First-principles data

NiMnTe3 (space group R-3) by r²SCAN+rVV10 → formation energy -0.3 eV per atom
ScCuLa2O6 (space group P21/c, no. 14) by r²SCAN+U → formation energy -3.1 eV per atom
HfFeNS2 (space group P-3m1, no. 164) by r²SCAN+rVV10 → formation energy -1.2 eV per atom
AlAu2Zr3 (space group Fd-3m, no. 227) by WC (remark: doubtful: it includes the strain energy of another functional's geometry) → formation energy -0.5 eV per atom
MnTeO4 (space group Cmmm, no. 65) by r²SCAN+U → formation energy -1.5 eV per atom
Ba2MgAg3Sn4 (space group P-4m2) by DFT-r2SCAN → formation energy -0.5 eV per atom
AlB2-type ScB2 by DFT-PBEsol → formation energy -0.9 eV per atom; vs lab value: formation enthalpy -307 kJ/mol (AlB2 type, solution calorimetry)
InGaAl3As5 (space group Imm2) by PET-MAD-S 1.6 (machine-learned potential) → formation energy -0.5 eV per atom
GaHg2AgSe2S2 (space group P1, no. 1) by DFT-HSE06 (remark: doubtful: it includes the strain energy of another functional's geometry) → formation energy -0.4 eV per atom
In3NpF7 (space group Cm) by DFT-r2SCAN → formation energy -2.8 eV per atom
Nb3Ru3Ga2 (space group R3m) by r²SCAN-L (remark: doubtful: it includes the strain energy of another functional's geometry) → formation energy -0.3 eV per atom
Mo3BaAs3 (space group P63/m, no. 176) by DFT-r2SCAN → formation energy -0.6 eV per atom
PbS2 (space group Pa-3) by rev-vdW-DF2 → formation energy -0.3 eV per atom
TlCaCd4O7H6F5 (space group Pm, no. 6) by r²SCAN+rVV10 → formation energy -1.8 eV per atom
FePt5Zn4 (space group P4/mmm) by DFT-HSE06 → formation energy -0.7 eV per atom
Y9Ga5S21 (space group R3) by DFT-r2SCAN → formation energy -1.8 eV per atom
MgBa2As2 (space group Cmc21, no. 36) by r²SCAN+rVV10 → formation energy -1.3 eV per atom
Ga5Zn4Ag2 (space group C2/m, no. 12) by DFT-r2SCAN → formation energy 0.1 eV per atom
PtPd8Ca2Sr (space group R-3m, no. 166) by DFT-r2SCAN → formation energy -0.6 eV per atom
Mg12RuZn6 (space group R-3) by DFT-r2SCAN → formation energy -0.1 eV per atom
Pt3Se4S2 (space group C2/m, no. 12) by rVV10 → formation energy -0.4 eV per atom
Sb2Te3 (space group Fdd2) by DFT-HSE06 → formation energy 0.0 eV per atom; vs lab value: Sb2Te3 (rhombohedral, R-3m): formation enthalpy -56.5 kJ/mol (298 K)
Mn3ZnO6 (space group P21/c, no. 14) by r²SCAN+U → formation energy -1.8 eV per atom
V4C (space group I41/amd, no. 141) by DFT-r2SCAN → formation energy -0.2 eV per atom